crystal & space group & case & method & result \\
\hline
CuFe4Ta5 & P4/mmm & same cell size and shape as Hf5Fe4Cu & PBEsol+DMFT & Sommerfeld parameter γ 91.87 mJ/(mol K²) \\
Sc2Rh3Pd3 & Pmmm & - & r2SCAN meta-GGA & energy above the hull (EAH) 66 meV atom⁻¹; E_coh 5.27 eV/atom; density of states at the Fermi energy 0.90 per eV per atom; bare linear specific-heat coefficient γ_b 16.96 mJ/(mol K²); mass density 9.78 g/cm3 \\